AlSr3O4F (Pnma)
functional: r2SCAN+rVV10
volume of the conventional unit cell (36 atoms): 518.8 Å³

AlZr2Hf (I4/mmm)
functional: r²SCAN
cell volume V (Z = 2): 167.5 Å³

Au3AgCo3 (I4mm)
functional: EAM (force field)
unit-cell volume: 201.4 Å³
number of atoms in the cell: 14
volume per atom: 14.38 Å³

NiCo3Si8 (Cmmm)
functional: MACE-MPA-0 (machine-learned potential)
volume of the unit cell (24 atoms): 313.0 Å³

CdZn4S5 (R3m)
functional: LDA
cell volume (hexagonal axes): 592.2 Å³
number of formula units Z: 3

HfZr4N5 (R-3m)
functional: GGA-PBEsol
unit-cell volume (hexagonal axes, 30 atoms): 351.9 Å³
volume per atom: 11.73 Å³

cubic Laves phase Mo2Zr
functional: MACE-MPA-0 (machine-learned potential)
unit cell volume (24 atoms): 439.9 Å³

RhLaCsH5 (P4/nmm)
functional: r²SCAN
unit cell volume: 267.8 Å³
number of atoms in the cell: 16

RhGdSr3O6 (R-3c)
functional: PBE+U
cell volume V (hexagonal axes): 974.8 Å³
number of formula units Z: 6

NaCl-type aluminum monophosphide
functional: r²SCAN
unit cell volume (8 atoms): 128.0 Å³
volume per atom: 16.00 Å³

Y6Co5In2Ga15 (C2/m)
functional: GGA-PBE
unit cell volume (56 atoms): 1005 Å³
volume per atom: 17.95 Å³

In3NPSb (Cm)
functional: GGA-PBEsol
cell volume V: 292.9 Å³
number of atoms in the cell: 12

TiCoPt6 (P4/mmm)
functional: r²SCAN
cell volume V (8 atoms): 118.2 Å³
volume per atom: 14.78 Å³

PbSn (R-3m)
functional: GGA-PBEsol
cell volume (hexagonal axes, 6 atoms): 169.7 Å³

permanganate of potash (I4_1/a)
functional: GGA-PBE
unit-cell volume: 412.6 Å³
number of atoms in the cell: 24
volume per atom: 17.19 Å³

Ni4RhTa (F-43m)
functional: r2SCAN+rVV10
unit-cell volume (Z = 4): 283.2 Å³
volume per atom: 11.80 Å³

RuCo2Ba3O9 (Cm)
functional: r2SCAN+U
unit cell volume: 396.3 Å³
number of formula units Z: 2
volume per atom: 13.21 Å³

Hf2SbAsBi2 (P4mm)
functional: mBEEF
unit cell volume (6 atoms): 145.3 Å³

CdCl2-type anhydrous magnesium chloride
functional: LDA
unit cell volume (hexagonal axes): 188.3 Å³
number of atoms in the cell: 9

Lu3GeS2 (C2/c)
functional: MACE-MPA-0 (machine-learned potential)
unit cell volume (24 atoms): 506.4 Å³

tin(IV) oxide (Pbca)
functional: r2SCAN+SOC
cell volume (24 atoms): 303.0 Å³
volume per atom: 12.62 Å³

bismuth tellurium chloride (P6_3mc)
functional: r2SCAN+D4
unit-cell volume (Z = 2): 200.9 Å³

YAu3P (P4mm)
functional: GGA-PBEsol
conventional cell volume (Z = 1): 94.62 Å³
volume per atom: 18.92 Å³

CsBrF2 (R-3m)
functional: r²SCAN
unit cell volume (hexagonal axes, 12 atoms): 371.7 Å³

YNp3H8 (Pm-3m)
functional: r²SCAN
remark: doubtful: the cells may be in different spin or electronic states, so their differences needn't come from the stated change
unit-cell volume: 151.0 Å³
number of atoms in the cell: 12

C54 TiSi2 (Fddd)
functional: MACE-MPA-0 (machine-learned potential)
volume of the conventional unit cell: 335.9 Å³
number of atoms in the cell: 24
volume per atom: 14.00 Å³

Tl3SbAs2Te6 (C2/m)
functional: GGA-PBEsol
remark: doubtful: it relaxed to a cell whose proportions differ from the given one's by over 8%
volume of the unit cell: 730.4 Å³
number of formula units Z: 2
volume per atom: 30.43 Å³

platinum disulphide (Fd-3m)
functional: GGA-PBEsol
unit cell volume: 990.0 Å³
number of atoms in the cell: 48

Co6FeMn5 (Cmmm)
functional: GGA-PBEsol
conventional cell volume (24 atoms): 266.1 Å³

Mo4Si2CN (P-3m1)
functional: HISS
volume of the conventional unit cell: 97.99 Å³
number of formula units Z: 1

CuCo4Ti (F-43m)
functional: EAM (force field)
volume of the conventional unit cell: 302.9 Å³
number of formula units Z: 4
volume per atom: 12.62 Å³

rock-salt caesium hydride (Fm-3m)
functional: GGA-PBEsol
volume of the conventional unit cell: 243.9 Å³
number of atoms in the cell: 8